{"formula": "Rb₂Hg₂SnTe₄", "sg": "C2/m, #12", "case": "La_Hg", "xc": "r²SCAN+rVV10 with HSE06 band edges", "transition level above valence band (+1/0) [eV]": 0.74, "transition level below conduction band (+1/0) [eV]": 0.00}
{"formula": "2H ε-gallium monoselenide", "case": "Sb_Se, 2i, frac. coords. 2/3 1/3 0.15", "xc": "r²SCAN+rVV10 with HSE06 band edges", "transition level above valence band (0/-1) [eV]": 0.21, "transition level below conduction band (0/-1) [eV]": 1.63}
{"formula": "ordered Hg₀.₅Cd₀.₅O", "sg": "R3̄m, #166", "case": "Er_Hg", "xc": "HSE06 hybrid DFT", "remark": "4f levels left out", "transition level above valence band (+1/0) [eV]": 1.20, "transition level below conduction band (+1/0) [eV]": 0.72}
{"formula": "MgPSeS₂", "sg": "C2/m, #12", "case": "V_S", "xc": "DD-RSH-CAM", "transition level above valence band (-1/-2) [eV]": 3.70, "transition level below conduction band (-1/-2) [eV]": 0.38}
{"formula": "SrBiS₂F", "sg": "P4/nmm, #129", "case": "V_F", "xc": "r²SCAN+rVV10 with HSE06 band edges", "remark": "By its imaginary polar vibration the perfect crystal would distort at 0 K, and these numbers are for the undistorted form", "transition level above valence band (+1/0) [eV]": 1.22, "transition level below conduction band (+1/0) [eV]": 0.00}
{"formula": "La₂MgPtO₆", "sg": "P2₁/c, #14", "case": "V_Mg", "xc": "DD-RSH-CAM", "remark": "further charges may be stable", "transition level above valence band (-1/-2) [eV]": 0.87, "transition level below conduction band (-1/-2) [eV]": 4.17}
{"formula": "TmMoO₄F", "sg": "C2/m, #12", "case": "Hᵢ", "xc": "r²SCAN with HSE06 band edges", "remark": "4f levels left out", "transition level above valence band (+1/0) [eV]": 3.91, "transition level below conduction band (+1/0) [eV]": 1.31, "transition level above valence band (0/-1) [eV]": 4.73, "transition level below conduction band (0/-1) [eV]": 0.48}
{"formula": "Ag₂CdSiSe₄", "sg": "I4̄2m, #121", "case": "V_Se", "xc": "HSE06 hybrid DFT", "transition level above valence band (+2/0) [eV]": 0.44, "transition level below conduction band (+2/0) [eV]": 0.96, "transition level above valence band (0/-1) [eV]": 1.10, "transition level below conduction band (0/-1) [eV]": 0.30}
{"formula": "ordered Hf₀.₅Zr₀.₅O₂", "sg": "Pc, #7", "case": "V_Zr, ordered mixed crystal", "xc": "HSE06 hybrid DFT", "remark": "v_Zr can rearrange into a lower defect", "transition level above valence band (-2/-4) [eV]": 1.93, "transition level below conduction band (-2/-4) [eV]": 3.65}
{"formula": "chalcopyrite copper aluminium ditelluride", "case": "Eu_Cu", "xc": "r²SCAN+rVV10 with HSE06 band edges", "remark": "further charges may be stable", "transition level above valence band (+1/0) [eV]": 1.80, "transition level below conduction band (+1/0) [eV]": 0.46}
{"formula": "Zr(PO₄)F", "sg": "C2/c, #15", "case": "Oᵢ", "xc": "HSE06 hybrid DFT", "remark": "further charges may be stable", "transition level above valence band (+1/0) [eV]": 1.33, "transition level below conduction band (+1/0) [eV]": 4.80}
{"formula": "thorium nitride bromide (ThNBr)", "sg": "P4/nmm, #129", "case": "Thᵢ", "xc": "r²SCAN+rVV10 with HSE06 band edges", "transition level above valence band (0/-1) [eV]": 2.99, "transition level below conduction band (0/-1) [eV]": 0.64, "transition level above valence band (-1/-2) [eV]": 3.40, "transition level below conduction band (-1/-2) [eV]": 0.22}
{"formula": "Nb₂NiRuSn₂", "sg": "I4̄2d, #122", "case": "Hᵢ", "xc": "HSE06 hybrid DFT", "transition level above valence band (+1/0) [eV]": 0.57, "transition level below conduction band (+1/0) [eV]": 0.00}
{"formula": "monoclinic Cu₂SiS₃", "sg": "Cc, #9", "case": "N_S, Wyckoff position 4a (0.39, 0.08, 0.14)", "xc": "r²SCAN with HSE06 band edges", "transition level above valence band (0/-1) [eV]": 0.13, "transition level below conduction band (0/-1) [eV]": 2.33}
{"formula": "chalcopyrite beryllium silicon nitride", "case": "Nᵢ", "xc": "DD-RSH-CAM", "remark": "further charges may be stable", "transition level above valence band (0/-1) [eV]": 4.40, "transition level below conduction band (0/-1) [eV]": 1.41}
{"formula": "Mg2C", "sg": "Fm-3m", "case": "B on C's site", "xc": "r²SCAN with HSE06 band edges", "transition level above valence band (+2/+1) [eV]": 0.04, "transition level below conduction band (+2/+1) [eV]": 1.36, "transition level above valence band (+1/0) [eV]": 0.37, "transition level below conduction band (+1/0) [eV]": 1.03, "transition level above valence band (0/-1) [eV]": 0.75, "transition level below conduction band (0/-1) [eV]": 0.65}
{"formula": "aluminium nitride (AlN)", "case": "Hf_Al–Y_Al", "xc": "PBE0", "transition level above valence band (+1/0) [eV]": 4.91, "transition level above valence band (0/-1) [eV]": 5.56}
{"formula": "calcium monoaluminate (CaAl₂O₄)", "sg": "P2₁/m, #11", "case": "F_O, 2e (0.04, 0.25, 0.7)", "xc": "HSE06 hybrid DFT", "transition level above valence band (+1/-1) [eV]": 5.60, "transition level below conduction band (+1/-1) [eV]": 1.28}
{"formula": "cristobalite-type germanium(IV) oxide", "sg": "P4₁2₁2, #92", "case": "Geᵢ", "xc": "r²SCAN with HSE06 band edges", "remark": "further charges may be stable", "transition level above valence band (+4/+2) [eV]": 0.62, "transition level below conduction band (+4/+2) [eV]": 4.83, "transition level above valence band (+2/0) [eV]": 3.92, "transition level below conduction band (+2/0) [eV]": 1.53}
{"formula": "AgCuZnSnTe₄", "sg": "I4̄, #82", "case": "Li_Zn", "xc": "r²SCAN+rVV10 with HSE06 band edges", "transition level above valence band (0/-1) [eV]": 0.06, "transition level below conduction band (0/-1) [eV]": 0.38}
{"formula": "wolframite-type scandium orthoniobate", "case": "Scᵢ", "xc": "HSE06 hybrid DFT", "transition level above valence band (+3/+2) [eV]": 3.54, "transition level below conduction band (+3/+2) [eV]": 1.67, "transition level above valence band (+2/+1) [eV]": 3.99, "transition level below conduction band (+2/+1) [eV]": 1.22, "transition level above valence band (+1/0) [eV]": 4.42, "transition level below conduction band (+1/0) [eV]": 0.79}
{"formula": "ordered MgBr₀.₅Cl₁.₅", "sg": "R3̄m, #166", "case": "Pm_Mg, Wyckoff position 3a (0, 0, 0)", "xc": "DD-RSH-CAM", "remark": "4f levels left out", "transition level above valence band (+1/0) [eV]": 5.82, "transition level below conduction band (+1/0) [eV]": 2.60, "transition level above valence band (0/-1) [eV]": 7.47, "transition level below conduction band (0/-1) [eV]": 0.95, "transition level above valence band (-1/-2) [eV]": 7.73, "transition level below conduction band (-1/-2) [eV]": 0.69}
{"formula": "RbNaS", "sg": "P4/nmm, #129", "case": "P_S", "xc": "HSE06 hybrid DFT", "transition level above valence band (+2/+1) [eV]": 0.32, "transition level below conduction band (+2/+1) [eV]": 3.14, "transition level above valence band (+1/0) [eV]": 0.61, "transition level below conduction band (+1/0) [eV]": 2.85, "transition level above valence band (0/-1) [eV]": 2.02, "transition level below conduction band (0/-1) [eV]": 1.45}
{"formula": "paralstonite Ba₀.₅Ca₀.₅CO₃", "case": "La_Ca", "xc": "r²SCAN with HSE06 band edges", "transition level above valence band (+1/-1) [eV]": 4.16, "transition level below conduction band (+1/-1) [eV]": 1.94}
{"formula": "Cu2CdGeTe2Se2", "sg": "C2", "case": "F on Se's site", "xc": "DD-RSH-CAM", "transition level above valence band (+1/-1) [eV]": 0.67, "transition level below conduction band (+1/-1) [eV]": 0.38}
{"formula": "Ag₂ScInO₄", "sg": "P3̄m1, #164", "case": "In_Ag", "xc": "HSE06 hybrid DFT", "remark": "further charges may be stable", "transition level above valence band (+2/+1) [eV]": 0.95, "transition level below conduction band (+2/+1) [eV]": 1.23, "transition level above valence band (+1/0) [eV]": 1.36, "transition level below conduction band (+1/0) [eV]": 0.82}
{"formula": "Ca₂LaNbO₆", "sg": "Pc, #7", "case": "V_Ca, Wyckoff position 2a (0.23, 0.25, 0.75)", "xc": "HSE06 hybrid DFT", "remark": "further charges may be stable", "transition level above valence band (+4/+2) [eV]": 0.99, "transition level below conduction band (+4/+2) [eV]": 4.11, "transition level above valence band (+2/-2) [eV]": 1.33, "transition level below conduction band (+2/-2) [eV]": 3.77}
{"formula": "Cu₂BeSiTe₄", "sg": "I4̄2m, #121", "case": "Cu_Be", "xc": "r²SCAN+rVV10 with HSE06 band edges", "transition level above valence band (0/-1) [eV]": 0.04, "transition level below conduction band (0/-1) [eV]": 0.78}
{"formula": "AgAuO₂", "sg": "P2₁/c, #14", "case": "F_O", "xc": "r²SCAN with HSE06 band edges", "transition level above valence band (+1/0) [eV]": 1.13, "transition level below conduction band (+1/0) [eV]": 0.68, "transition level above valence band (0/-1) [eV]": 1.27, "transition level below conduction band (0/-1) [eV]": 0.54}
{"formula": "C₁₆H₁₆O₅S", "sg": "P1̄, #2", "case": "F_O, crystallographic site 2i, (x, y, z) = (0.1, 0.23, 0.45)", "xc": "HSE06 hybrid DFT", "remark": "further charges may be stable", "transition level above valence band (+1/0) [eV]": 1.19, "transition level below conduction band (+1/0) [eV]": 2.61}
{"formula": "IrSiS", "sg": "P2₁/c, #14", "case": "F_S", "xc": "r²SCAN with HSE06 band edges", "remark": "further charges may be stable", "transition level above valence band (+1/0) [eV]": 1.38, "transition level below conduction band (+1/0) [eV]": 0.43, "transition level above valence band (0/-1) [eV]": 1.61, "transition level below conduction band (0/-1) [eV]": 0.20}
{"formula": "In₃(PO₄)₂", "sg": "I4̄3d, #220", "case": "Cl_O, 48e (0.04, 0.38, 0.13)", "xc": "r²SCAN with HSE06 band edges", "transition level above valence band (+1/-1) [eV]": 2.89, "transition level below conduction band (+1/-1) [eV]": 1.59}